Simulation summary

| Formula | Space group | System | Method | Lowest optical phonon frequency ω_opt(Γ) in r2SCAN (< 0 if imaginary) [cm⁻¹] | Maximum Γ-point phonon frequency ω_max (r²SCAN, no non-analytic term correction) [cm⁻¹] | Minimum r2SCAN phonon frequency at cell-doubling zone-boundary points (negative if imaginary) [cm⁻¹] | Largest-magnitude imaginary frequency in the r2SCAN phonon spectrum (shown as negative, 0 if none) [cm⁻¹] | Highest frequency in the r²SCAN phonon dispersion [cm⁻¹] | r²SCAN mean phonon frequency [cm⁻¹] |
|---|---|---|---|---|---|---|---|---|---|
| Li₂Ni₁₉Si₆O₃₂ | C2/m | - | harmonic phonons (r2SCAN, with PBEsol+U's Born charges) | 70 | 930 | 38 | 0 | 930 | 403 |
| TmSbTe | P4/nmm | element: Te | r2SCAN+rVV10, harmonic | 31 | 133 | 23 | 0 | 163 | 104 |
| GaTi₄N₃ | P6₃/mmc | - | r2SCAN, harmonic | 69 | 605 | 38 | 0 | 626 | 369 |